Computed values

According to rMS-RPBEl, HfZn2Ga (F222) (remark: doubtful: the cell and its end members may not have kept one structure) has an energy of mixing from HfGa3 and HfZn3 in the I4/mmm structure of 86.21 meV/atom.